DFT results

crystal	symmetry	case	theory	remark	binding energy of a single interstitial Cl atom [eV]
rhombohedral Sr3Y(BO3)3	R-3	interstitial Cl (Cl_i)	r2SCAN meta-GGA	with one O atom pushed out of its site, with the framework broken	-1.55